DFT results

Q: What does HSE06 give for Ag6V2O5(AsO4)2 (space group C2/c)?
A: The calculated least direct gap is 2.65 eV and the calculated band gap with spin-orbit coupling is 2.62 eV.

Q: What does r²SCAN shifted to the HSE06 gap + SOC give for the rubidium potassium strontium iodide Rb3K3SrI8 (space group R-3m)?
A: The onset of direct absorption at 1 per μm is 4.77 eV, the calculated onset above band gap is 0.03 eV, the onset of direct absorption at 10 per μm is 5.53 eV, the direct absorption at 589 nm is 0.00 per μm and the efficiency of an ideal solar cell 0.5 μm thick by direct absorption is 0.0 %.

Q: What does r2SCAN give for Nb3Co2Si (space group Fd-3m)?
A: The bulk modulus is 203 GPa.

Task: estimate the r²SCAN+rVV10 result for C21H15N3O (space group P-1).
Answer: electron density of states mass 14 m_e, effective density of conduction states at 300 K 1.3e+21 per cm³, distance to the next conduction band 0.00 eV, hole mass 16 m_e, hole density of states mass 13 m_e and effective density of valence states at 300 K 1.1e+21 per cm³

Task: estimate the r2SCAN result for Ca3InN3 (space group Cmcm) (remark: without LO-TO splitting).
Answer: highest zone-center phonon frequency 590 cm-1

Q: What does r2SCAN give for the strontium rhenium oxide SrReO3 (space group Cmc21)?
A: The density is 8.42 g/cm³, the energy above competing phases is 79 meV/atom and the cohesive energy is 5.87 eV/atom.

Task: estimate the r²SCAN+rVV10 result for the lanthanum silver antimonide LaAg2Sb2 (space group Cmcm).
Answer: permittivity at 633 nm (ε1) 2.9 and permittivity at 633 nm (ε2) 17

Task: estimate the HSE06 result for platinum substituting for gold in intermetallic Hf3Co2Au3 (space group P-62m) (sublattice concentration 1/9).
Answer: density of states within about 0.4 eV of the Fermi level 0.391 states/eV per atom

Task: estimate the r2SCAN result for InNbO4 (space group P2/c) (at 600 K).
Answer: lattice thermal conductivity (a) 5.1 W/(m K), lattice thermal conductivity (b) 3.5 W/(m K) and lattice thermal conductivity (c) 6.0 W/(m K)

Q: What does PBEsol give for intermetallic Ti2WAl (space group P4/mmm)?
A: The formation energy is -0.29 eV/atom.

Q: What does HSE06 + SOC give for the AlSb0.5625As0.4375/Zn0.5Hg0.5Se heterojunction grown on InP0.9375Sb0.0625(110) (remark: this method failed a lab check: barrier for electrons)?
A: The electron barrier from the first layer into the second is -1.283 eV.

Q: What does r2SCAN give for the (11-20) surface of Zr6NiBi2 (space group P-62m) (ending in 2 Zr over NiBi2)?
A: The work function is 3.25 eV.

Q: What does PBEsol give for rutile hafnium oxide (space group P42/mnm)?
A: The formation energy is -3.51 eV/atom.
Experiment gives HfO2 (phase not stated) a formation enthalpy of -1110 kJ/mol, or -3.85 eV/atom.

Task: estimate the r²SCAN+rVV10 with HSE06 band edges result for a vertical WSeTe/WSe2 heterostructure of monolayers.
Answer: electron barrier from the lower sheet into the upper 0.312 eV

Task: estimate the HSE06 result for C2H10Cl4CuN2 (space group P21/c).
Answer: calculated band gap 2.74 eV

Q: What does r2SCAN give for intermetallic Ti5TaIr2 (space group P-4m2)?
A: The states at Fermi level with spin-orbit coupling is 0.85 per eV per atom and the cohesive energy with spin-orbit coupling is 6.06 eV/atom.